Simulation summary

* CuIn2AsTe2 (space group I-4m2): hybrid DFT (HSE06) calculated Eg^dir 0.63 eV, calculated band gap with SOC 0.42 eV, calculated direct band gap with SOC 0.42 eV